Simulation summary

Task: estimate the r²SCAN+rVV10, harmonic result for As2 Ca3 Cd1 S2 Zn1 (R3m, no. 160).
Answer: edge wavenumber ratio ν_high/ν_low for the first gap in the r2SCAN lattice vibration spectrum (1 in the absence of a gap) 1, r2SCAN ZPE 30.6 meV per atom and r²SCAN-calculated S_vib at 298 K 304.2 J/(mol K)

Q: What does r²SCAN, harmonic give for Mo1 Zn5 (P-3m1, no. 164) (element: Zn)?
A: The edge wavenumber ratio ν_high/ν_low for the first gap in the r2SCAN lattice vibration spectrum (1 in the absence of a gap) is 1, the r2SCAN ZPE is 28.3 meV per atom, the r²SCAN-calculated S_vib at 298 K is 208.8 J/(mol K), the zinc phonon band centre ωav (r2SCAN) is 146 cm⁻¹, the ⟨F⟩_Zn (r²SCAN) is 91 N/m and the RMS displacement of Zn along one axis at 0 K (r2SCAN) is 0.0448 Å.

Q: What does r²SCAN, harmonic give for Na1 Sb1 (P21/c, no. 14)?
A: The edge wavenumber ratio ν_high/ν_low for the first gap in the r2SCAN lattice vibration spectrum (1 in the absence of a gap) is 1, the r2SCAN ZPE is 20.5 meV per atom and the r²SCAN-calculated S_vib at 298 K is 87.6 J/(mol K).
In the lab, it shows a standard entropy of 99.8 J/(mol K) (298 K).

Q: What does r²SCAN, harmonic give for B2 ScAl (Pm-3m)?
A: The edge wavenumber ratio ν_high/ν_low for the first gap in the r2SCAN lattice vibration spectrum (1 in the absence of a gap) is 1.03, the r2SCAN ZPE is 41.2 meV per atom and the r²SCAN-calculated S_vib at 298 K is 53.6 J/(mol K).

Task: estimate the r²SCAN, harmonic result for ordered Mg0.25Zn0.75S (C2, no. 5).
Answer: edge wavenumber ratio ν_high/ν_low for the first gap in the r2SCAN lattice vibration spectrum (1 in the absence of a gap) 1, r2SCAN ZPE 38.0 meV per atom and r²SCAN-calculated S_vib at 298 K 59.4 J/(mol K)

Task: estimate the r²SCAN, harmonic result for Li2 Ni1 Si1 (F-43m, no. 216).
Answer: edge wavenumber ratio ν_high/ν_low for the first gap in the r2SCAN lattice vibration spectrum (1 in the absence of a gap) 1.1, r2SCAN ZPE 57.7 meV per atom, r²SCAN-calculated S_vib at 298 K 82.0 J/(mol K) and volumetric heat capacity at 298 K in the harmonic approximation (r2SCAN) 2.97 MJ/(m³·K)

Q: What does r²SCAN+D4, harmonic give for Ga1 Ge1 Se1 (R-3m, no. 166)?
A: The edge wavenumber ratio ν_high/ν_low for the first gap in the r2SCAN lattice vibration spectrum (1 in the absence of a gap) is 1.07, the r2SCAN ZPE is 32.0 meV per atom and the r²SCAN-calculated S_vib at 298 K is 103.2 J/(mol K).

Task: estimate the r²SCAN+rVV10, harmonic result for Be1 Ge1 Hf2 Te1 (P-6m2, no. 187) (element: Ge).
Answer: edge wavenumber ratio ν_high/ν_low for the first gap in the r2SCAN lattice vibration spectrum (1 in the absence of a gap) 1.07, r2SCAN ZPE 42.5 meV per atom, r²SCAN-calculated S_vib at 298 K 152.5 J/(mol K), germanium phonon band centre ωav (r2SCAN) 216 cm⁻¹, ⟨F⟩_Ge (r²SCAN) 238 N/m and RMS displacement of Ge along one axis at 0 K (r2SCAN) 0.0359 Å

Task: estimate the r²SCAN, harmonic result for Cu1 Sc2 Se1 (Cmcm, no. 63).
Answer: edge wavenumber ratio ν_high/ν_low for the first gap in the r2SCAN lattice vibration spectrum (1 in the absence of a gap) 1, r2SCAN ZPE 30.3 meV per atom and r²SCAN-calculated S_vib at 298 K 133.2 J/(mol K)

Q: What does r²SCAN, harmonic give for Mo4 Ta1 (I4/mmm, no. 139)?
A: The edge wavenumber ratio ν_high/ν_low for the first gap in the r2SCAN lattice vibration spectrum (1 in the absence of a gap) is 1, the r2SCAN ZPE is 35.8 meV per atom and the r²SCAN-calculated S_vib at 298 K is 143.5 J/(mol K).

Task: estimate the r²SCAN, harmonic result for LiBaF3 (lithium barium fluoride) (Pm-3m, no. 221).
Answer: edge wavenumber ratio ν_high/ν_low for the first gap in the r2SCAN lattice vibration spectrum (1 in the absence of a gap) 1, r2SCAN ZPE 45.6 meV per atom, r²SCAN-calculated S_vib at 298 K 129.5 J/(mol K) and r2SCAN ω_tilt of the octahedra (imaginary shown as negative) 99 cm⁻¹

Q: What does harmonic phonons (r²SCAN, with PBEsol+U's Born charges) give for Ir1 K3 Li1 O4 (C2/c, no. 15)?
A: The edge wavenumber ratio ν_high/ν_low for the first gap in the r2SCAN lattice vibration spectrum (1 in the absence of a gap) is 1.15, the r2SCAN ZPE is 53.0 meV per atom, the r²SCAN-calculated S_vib at 298 K is 241.2 J/(mol K) and the harmonic heat capacity CV at 298 K (r2SCAN) is 184.5 J/(mol K).

Q: What does r²SCAN, harmonic give for CaZnF4 (I41/a)?
A: The edge wavenumber ratio ν_high/ν_low for the first gap in the r2SCAN lattice vibration spectrum (1 in the absence of a gap) is 1.02, the r2SCAN ZPE is 47.5 meV per atom and the r²SCAN-calculated S_vib at 298 K is 153.6 J/(mol K).

Task: estimate the r²SCAN, harmonic result for La2 Rh1 (Pnnm, no. 58).
Answer: edge wavenumber ratio ν_high/ν_low for the first gap in the r2SCAN lattice vibration spectrum (1 in the absence of a gap) 1, r2SCAN ZPE 14.8 meV per atom and r²SCAN-calculated S_vib at 298 K 153.9 J/(mol K)

Task: estimate the r²SCAN, harmonic result for NaLiSrMgF6 (P21).
Answer: edge wavenumber ratio ν_high/ν_low for the first gap in the r2SCAN lattice vibration spectrum (1 in the absence of a gap) 1, r2SCAN ZPE 49.2 meV per atom, r²SCAN-calculated S_vib at 298 K 243 J/(mol K) and volumetric heat capacity at 298 K in the harmonic approximation (r2SCAN) 3.01 MJ/(m³·K)

Q: What does r²SCAN, harmonic give for Al7 Ni16 Zr6 (Fm-3m, no. 225)?
A: The edge wavenumber ratio ν_high/ν_low for the first gap in the r2SCAN lattice vibration spectrum (1 in the absence of a gap) is 1.25, the r2SCAN ZPE is 39.6 meV per atom and the r²SCAN-calculated S_vib at 298 K is 800 J/(mol K).

Q: What does r²SCAN, harmonic give for Ca2MgMoO6 (P21/c)?
A: The edge wavenumber ratio ν_high/ν_low for the first gap in the r2SCAN lattice vibration spectrum (1 in the absence of a gap) is 1.02, the r2SCAN ZPE is 66.6 meV per atom and the r²SCAN-calculated S_vib at 298 K is 183 J/(mol K).

Q: What does r²SCAN, harmonic give for PtGe2 (platinum digermanide) (Pnnm, no. 58)?
A: The edge wavenumber ratio ν_high/ν_low for the first gap in the r2SCAN lattice vibration spectrum (1 in the absence of a gap) is 1, the r2SCAN ZPE is 28.1 meV per atom and the r²SCAN-calculated S_vib at 298 K is 107.7 J/(mol K).

Task: estimate the r²SCAN, harmonic result for Ta2Ru4ZnSn (P4/mmm) (element: Sn).
Answer: edge wavenumber ratio ν_high/ν_low for the first gap in the r2SCAN lattice vibration spectrum (1 in the absence of a gap) 1, r2SCAN ZPE 32.5 meV per atom, r²SCAN-calculated S_vib at 298 K 248.8 J/(mol K), tin phonon band centre ωav (r2SCAN) 178 cm⁻¹, ⟨F⟩_Sn (r²SCAN) 241 N/m and RMS displacement of Sn along one axis at 0 K (r2SCAN) 0.03 Å

Task: estimate the r²SCAN, harmonic result for zirconium nickel tin half-Heusler (ZrNiSn).
Answer: edge wavenumber ratio ν_high/ν_low for the first gap in the r2SCAN lattice vibration spectrum (1 in the absence of a gap) 1, r2SCAN ZPE 32.6 meV per atom and r²SCAN-calculated S_vib at 298 K 93.6 J/(mol K)

Task: estimate the r²SCAN, harmonic result for Ge1 Sc1 Ta1 (P4/nmm, no. 129).
Answer: edge wavenumber ratio ν_high/ν_low for the first gap in the r2SCAN lattice vibration spectrum (1 in the absence of a gap) 1, r2SCAN ZPE 32.3 meV per atom and r²SCAN-calculated S_vib at 298 K 94.8 J/(mol K)

Q: What does r²SCAN+rVV10, harmonic give for Cu1 In2 Na1 Te4 (I-42m, no. 121) (element: Cu)?
A: The edge wavenumber ratio ν_high/ν_low for the first gap in the r2SCAN lattice vibration spectrum (1 in the absence of a gap) is 1.09, the r2SCAN ZPE is 21.6 meV per atom, the r²SCAN-calculated S_vib at 298 K is 357.6 J/(mol K), the copper phonon band centre ωav (r2SCAN) is 120 cm⁻¹, the ⟨F⟩_Cu (r²SCAN) is 63 N/m and the RMS displacement of Cu along one axis at 0 K (r2SCAN) is 0.0563 Å.

Q: What does r²SCAN, harmonic give for Pd1 Pt1 S2 (Pmmm, no. 47)?
A: The edge wavenumber ratio ν_high/ν_low for the first gap in the r2SCAN lattice vibration spectrum (1 in the absence of a gap) is 1.34, the r2SCAN ZPE is 45.1 meV per atom and the r²SCAN-calculated S_vib at 298 K is 111.2 J/(mol K).

Task: estimate the r²SCAN, harmonic result for La1 O6 Sb1 Ti1 (P312, no. 149).
Answer: edge wavenumber ratio ν_high/ν_low for the first gap in the r2SCAN lattice vibration spectrum (1 in the absence of a gap) 1.03, r2SCAN ZPE 67.4 meV per atom and r²SCAN-calculated S_vib at 298 K 177.3 J/(mol K)

Q: What does r²SCAN+rVV10, harmonic give for As1 Ho1 O1 Zn1 (R-3m, no. 166)?
A: The edge wavenumber ratio ν_high/ν_low for the first gap in the r2SCAN lattice vibration spectrum (1 in the absence of a gap) is 1.06, the r2SCAN ZPE is 39.1 meV per atom and the r²SCAN-calculated S_vib at 298 K is 122.0 J/(mol K).

Task: estimate the r²SCAN, harmonic result for In1 Mg1 Rh1 (P42/mmc, no. 131) (at: M).
Answer: edge wavenumber ratio ν_high/ν_low for the first gap in the r2SCAN lattice vibration spectrum (1 in the absence of a gap) 1.19, r2SCAN ZPE 30.8 meV per atom, r²SCAN-calculated S_vib at 298 K 102.6 J/(mol K) and softest M-point phonon frequency from the r2SCAN meta-GGA (imaginary given as negative) 24 cm⁻¹

Task: estimate the r²SCAN, harmonic result for BaAl2O4 (barium aluminate) (P-31m, no. 162).
Answer: edge wavenumber ratio ν_high/ν_low for the first gap in the r2SCAN lattice vibration spectrum (1 in the absence of a gap) 1.05, r2SCAN ZPE 77.3 meV per atom and r²SCAN-calculated S_vib at 298 K 134.4 J/(mol K)
Measurements on BaAl2O4 (hexagonal, P63) find a standard entropy of 148.5 J/(mol K) (298 K).

Task: estimate the r²SCAN, harmonic result for TaMn (Pm-3m).
Answer: edge wavenumber ratio ν_high/ν_low for the first gap in the r2SCAN lattice vibration spectrum (1 in the absence of a gap) 1, r2SCAN ZPE 38.7 meV per atom and r²SCAN-calculated S_vib at 298 K 55.4 J/(mol K)

Task: estimate the harmonic phonons (r²SCAN, with PBEsol+U's Born charges) result for Ca3CrZr4(AsO4)8 (I-42m) (element: Cr).
Answer: edge wavenumber ratio ν_high/ν_low for the first gap in the r2SCAN lattice vibration spectrum (1 in the absence of a gap) 1.39, r2SCAN ZPE 75.0 meV per atom, r²SCAN-calculated S_vib at 298 K 869 J/(mol K), harmonic heat capacity CV at 298 K (r2SCAN) 869 J/(mol K), chromium phonon band centre ωav (r2SCAN) 183 cm⁻¹ and ⟨F⟩_Cr (r²SCAN) 133 N/m

Q: What does r²SCAN, harmonic give for Au3 La3 Sb4 (I-43d, no. 220)?
A: The edge wavenumber ratio ν_high/ν_low for the first gap in the r2SCAN lattice vibration spectrum (1 in the absence of a gap) is 1.12, the r2SCAN ZPE is 18.3 meV per atom and the r²SCAN-calculated S_vib at 298 K is 456 J/(mol K).

Task: estimate the r²SCAN+rVV10, harmonic result for Ba3 Ge2 Si2 Te1 (I-42m, no. 121).
Answer: edge wavenumber ratio ν_high/ν_low for the first gap in the r2SCAN lattice vibration spectrum (1 in the absence of a gap) 1.05, r2SCAN ZPE 24.8 meV per atom and r²SCAN-calculated S_vib at 298 K 345.6 J/(mol K)

Task: estimate the r²SCAN, harmonic result for Be2 Tl1 Zr2 (Cmmm, no. 65).
Answer: edge wavenumber ratio ν_high/ν_low for the first gap in the r2SCAN lattice vibration spectrum (1 in the absence of a gap) 1.98, r2SCAN ZPE 51.2 meV per atom and r²SCAN-calculated S_vib at 298 K 133.5 J/(mol K)